r2SCAN + SOC gives Zn8Co4Zr (I4/mmm, no. 139) a m_orb(Co) for M ∥ c of 0.070 μ_B and a Co orbital moment for magnetization along the a axis of 0.068 μ_B.